Hf3Ti3CoSb2 (P-62m)
functional: PBEsol+DMFT
electronic specific heat coefficient: 17.343 mJ/(mol K²)

V12Ge3As (Fm-3)
functional: PBEsol+DMFT
electronic specific heat coefficient: 79.38 mJ/(mol K²)

CrC (I4_1/amd)
functional: PBEsol+DMFT
electronic specific heat coefficient: 8.790 mJ/(mol K²)

Ni7GaAs2 (I4/mmm)
functional: PBEsol+DMFT
electronic specific heat coefficient: 12.58 mJ/(mol K²)

NiZnAs (P4/nmm), (001) surface, 16.6 Å film
functional: PBEsol+DMFT
electronic specific heat coefficient: 4.434 mJ/(mol K²)

Ir2PtNi (P4/mmm)
functional: PBEsol+DMFT
electronic specific heat coefficient: 10.316 mJ/(mol K²)

MoCuAl (P4/nmm)
functional: PBEsol+DMFT
electronic specific heat coefficient: 2.850 mJ/(mol K²)

Nb2Pt3(001) slab (Immm), film 7.1 angstroms in thickness
functional: PBEsol+DMFT
electronic specific heat coefficient: 20.505 mJ/(mol K²)

Cr3Au (Pm-3n)
functional: PBEsol+DMFT
electronic specific heat coefficient: 16.040 mJ/(mol K²)

Ta7Co (Im-3m)
functional: PBEsol+DMFT
electronic specific heat coefficient: 23.200 mJ/(mol K²)

ZrTiCo2 (Fm-3m), -1.6% biaxial strain in the (111) plane
functional: PBEsol+DMFT
electronic specific heat coefficient: 20.212 mJ/(mol K²)

Hf6NiGa2 (P-62m)
functional: PBEsol+DMFT
electronic specific heat coefficient: 23.148 mJ/(mol K²)